First-principles data

Q: What does r²SCAN+rVV10 give for K3NpSn2S6 in C2/m?
A: The convex hull distance ΔE_hull is 33 meV/atom, the cohesive energy (E_coh) is 4.01 eV atom⁻¹, the electronic density of states at the Fermi level N(E_F) is 0.28 per eV per atom, the bare linear specific-heat coefficient γ_b is 8.0 mJ/(mol K²), the theoretical density is 4.16 g/cm³ and the spin-orbit-corrected formation energy per atom is -1.251 eV atom⁻¹.

Task: estimate the DFT-r2SCAN result for rhombohedral CaY₂Rh₉ in R3̄m, rhombohedral.
Answer: convex hull distance ΔE_hull 14 meV/atom, cohesive energy (E_coh) 5.44 eV atom⁻¹, electronic density of states at the Fermi level N(E_F) 0.98 per eV per atom, bare linear specific-heat coefficient γ_b 27.6 mJ/(mol K²) and theoretical density 9.23 g/cm³

Q: What does DFT-r2SCAN give for tetragonal Mg₂Pt₃CuSi₄ in P4̄m2, tetragonal?
A: The convex hull distance ΔE_hull is 98 meV/atom, the cohesive energy (E_coh) is 4.84 eV atom⁻¹, the electronic density of states at the Fermi level N(E_F) is 0.41 per eV per atom, the bare linear specific-heat coefficient γ_b is 9.8 mJ/(mol K²), the theoretical density is 8.48 g/cm³ and the spin-orbit-corrected formation energy per atom is -0.530 eV atom⁻¹.

Q: What does r²SCAN+rVV10 give for rhombohedral Au₂Bi₂Sb in R3̄m, rhombohedral?
A: The convex hull distance ΔE_hull is 40 meV/atom, the cohesive energy (E_coh) is 3.08 eV atom⁻¹, the electronic density of states at the Fermi level N(E_F) is 0.51 per eV per atom, the bare linear specific-heat coefficient γ_b is 6.00 mJ/(mol K²), the theoretical density is 12.13 g/cm³ and the spin-orbit-corrected formation energy per atom is 0.015 eV atom⁻¹.

Q: What does DFT-r2SCAN give for orthorhombic PdPt₁₄Al in Amm2, orthorhombic?
A: The convex hull distance ΔE_hull is 45 meV/atom, the cohesive energy (E_coh) is 5.61 eV atom⁻¹, the electronic density of states at the Fermi level N(E_F) is 1.53 per eV per atom, the bare linear specific-heat coefficient γ_b is 57.6 mJ/(mol K²), the theoretical density is 19.58 g/cm³ and the spin-orbit-corrected formation energy per atom is -0.151 eV atom⁻¹.

Task: estimate the DFT-r2SCAN result for monoclinic Ba₂Ag₇Zn₂ in C2/m, monoclinic.
Answer: convex hull distance ΔE_hull 83 meV/atom, cohesive energy (E_coh) 2.59 eV atom⁻¹, electronic density of states at the Fermi level N(E_F) 0.46 per eV per atom, bare linear specific-heat coefficient γ_b 12.0 mJ/(mol K²) and theoretical density 7.30 g/cm³

Q: What does DFT-r2SCAN give for tetragonal Y₂MnIr₃Si₄ in P4̄m2, tetragonal?
A: The convex hull distance ΔE_hull is 60 meV/atom, the cohesive energy (E_coh) is 6.16 eV atom⁻¹, the electronic density of states at the Fermi level N(E_F) is 0.51 per eV per atom, the bare linear specific-heat coefficient γ_b is 12.0 mJ/(mol K²), the theoretical density is 9.18 g/cm³ and the spin-orbit-corrected formation energy per atom is -1.003 eV atom⁻¹.

Task: estimate the DFT-r2SCAN result for monoclinic Ba₇Pd₄Pt in Cm, monoclinic.
Answer: convex hull distance ΔE_hull 44 meV/atom, cohesive energy (E_coh) 3.57 eV atom⁻¹, electronic density of states at the Fermi level N(E_F) 0.51 per eV per atom, bare linear specific-heat coefficient γ_b 14.3 mJ/(mol K²), theoretical density 5.97 g/cm³ and spin-orbit-corrected formation energy per atom -0.528 eV atom⁻¹

Q: What does DFT-r2SCAN give for LaRhPtSb2 in P4/nmm?
A: The convex hull distance ΔE_hull is 64 meV/atom, the cohesive energy (E_coh) is 4.98 eV atom⁻¹, the electronic density of states at the Fermi level N(E_F) is 0.41 per eV per atom, the bare linear specific-heat coefficient γ_b is 4.80 mJ/(mol K²), the theoretical density is 10.05 g/cm³ and the spin-orbit-corrected formation energy per atom is -0.934 eV atom⁻¹.

Task: estimate the DFT-r2SCAN result for tetragonal Pd₁₂Ag₃Au in P4/mmm, tetragonal.
Answer: convex hull distance ΔE_hull 10 meV/atom, cohesive energy (E_coh) 3.86 eV atom⁻¹, electronic density of states at the Fermi level N(E_F) 1.00 per eV per atom, bare linear specific-heat coefficient γ_b 37.6 mJ/(mol K²), theoretical density 12.05 g/cm³ and spin-orbit-corrected formation energy per atom -0.037 eV atom⁻¹

Task: estimate the r²SCAN+rVV10 result for hexagonal La₃YBi₅ in P6₃/mcm, hexagonal.
Answer: convex hull distance ΔE_hull 38 meV/atom, cohesive energy (E_coh) 4.40 eV atom⁻¹, electronic density of states at the Fermi level N(E_F) 0.37 per eV per atom, bare linear specific-heat coefficient γ_b 7.74 mJ/(mol K²), theoretical density 9.13 g/cm³ and spin-orbit-corrected formation energy per atom -1.105 eV atom⁻¹

Q: What does DFT-r2SCAN give for orthorhombic Hf₄CoCu₃ in Pmm2, orthorhombic?
A: The convex hull distance ΔE_hull is 61 meV/atom, the cohesive energy (E_coh) is 5.41 eV atom⁻¹, the electronic density of states at the Fermi level N(E_F) is 0.72 per eV per atom, the bare linear specific-heat coefficient γ_b is 13.52 mJ/(mol K²), the theoretical density is 12.02 g/cm³ and the spin-orbit-corrected formation energy per atom is -0.182 eV atom⁻¹.